Calculated properties

compound & symmetry & functional & result \\
\hline
GaAlIn2PAs3 & Pmm2 & PBEsol & cell volume (8 atoms) 197.0 Å³ \\
KRb4AuO2Te & P4/mmm & OFR2 & cell volume (9 atoms) 289.9 Å³; volume per atom 32.21 Å³ \\
YAl3N4 & Cm & PBE & cell volume (16 atoms) 199.0 Å³; volume per atom 12.44 Å³ \\
orthorhombic ZnHgSeTe & Pmm2 & PET-OMat-S (machine-learned potential) & cell volume 120.0 Å³; number of formula units Z 1 \\
monoclinic lithium orthotantalate & C2/m & r2SCAN & cell volume 149.1 Å³; number of atoms in the cell 16 \\
orthorhombic antimonyl chloride & Pnma & r2SCAN+rVV10 & cell volume (24 atoms) 533.8 Å³ \\
monoclinic Y$_5$Co$_4$Ga$_3$ & Pm & r2SCAN & cell volume (Z = 1) 233.4 Å³ \\
tetragonal Ta$_3$NbCr$_2$ & P4/mmm & PBEsol & cell volume 92.66 Å³; number of formula units Z 1 \\
cubic Zr$_9$Mn$_7$Tl$_2$In$_{12}$ & Fm-3m & PBE & cell volume 2464 Å³; number of formula units Z 4 \\
cuprite (copper(I) oxide) & - & r2SCAN+U & cell volume (6 atoms) 77.64 Å³; volume per atom 12.94 Å³ \\
orthorhombic AgTeCl$_3$F$_3$ & Fmm2 & r2SCAN & cell volume 811.4 Å³; number of formula units Z 4 \\
face-centered tetragonal indium & - & r2SCAN & cell volume 52.57 Å³; number of atoms in the cell 2 \\
triclinic BaBeGe$_2$S$_6$ & P1 & r2SCANh & cell volume 222.9 Å³; number of atoms in the cell 10; volume per atom 22.29 Å³ \\
rhombohedral Sr$_{16}$CuHf$_{15}$O$_{45}$F$_3$ & R3 & r2SCAN & cell volume (hexagonal axes) 3302 Å³; number of formula units Z 3; volume per atom 13.76 Å³ \\
tetragonal KReCl$_6$ & P4$_2$/m & PBE & cell volume (Z = 2) 487.7 Å³; volume per atom 30.48 Å³ \\
rhombohedral Sn$_7$TeI$_{12}$ & R-3 & r2SCAN+rVV10 & cell volume (hexagonal axes) 2437 Å³; number of formula units Z 3 \\
cubic LiZrCu$_4$ & F-43m & r2SCAN & cell volume 330.7 Å³; number of formula units Z 4; volume per atom 13.78 Å³ \\
FrK2AgAu2Sb2 & C2/m & PET-MAD-S 1.6+D3(BJ) (machine-learned potential) & cell volume (Z = 2) 514.2 Å³ \\
orthorhombic silicon diphosphide & Pnnm & r2SCAN & cell volume (Z = 2) 96.30 Å³; volume per atom 16.05 Å³ \\
CuC6N2H4SCl & Ima2 & r2SCAN+rVV10 & cell volume (Z = 4) 697.8 Å³ \\
cubic ScAuZn$_2$ & Fm-3m & r2SCAN & cell volume (Z = 4) 256.8 Å³ \\
yavapaiite (potassium iron(III) sulfate) & - & r2SCAN+U & cell volume 331.4 Å³; number of formula units Z 2 \\
tetragonal BaGd$_2$PdO$_5$ & P4/mbm & r2SCAN & cell volume 256.9 Å³; number of formula units Z 2; volume per atom 14.27 Å³ \\
Cs2CaMgAs2 & P-4m2 & r2SCAN & cell volume 203.8 Å³; number of atoms in the cell 6 \\
α-sodium monouranate & - & PBEsol & cell volume (Z = 2) 193.8 Å³ \\
orthorhombic ZnGeN2 & Pna21 & AM05 & cell volume (Z = 4) 180.8 Å³ \\
intermetallic Cs2SrZnBi2 & P-4m2 & PBEsol+D3 & cell volume 237.0 Å³; number of atoms in the cell 6; volume per atom 39.51 Å³ \\
monoclinic KEuSiS$_4$ & P2$_1$ & r2SCAN0 & cell volume 354.9 Å³; number of formula units Z 2; volume per atom 25.35 Å³ \\
cubic iron(III) chloride & Pm-3m & PBE & cell volume (Z = 1) 107.2 Å³ \\
monoclinic Ca$_2$Rh$_2$SnSiN$_2$ & P2$_1$/m & HSE06 & cell volume 279.1 Å³; number of formula units Z 2 \\
beta-NaS & P63/mmc & SevenNet-l3i5 (machine-learned potential) & cell volume (8 atoms) 181.6 Å³ \\
vacancy-ordered double perovskite cesium hexachloroplumbate(IV) & Fm-3m & MACE-MPA-0 (machine-learned potential) & cell volume (36 atoms) 1311 Å³ \\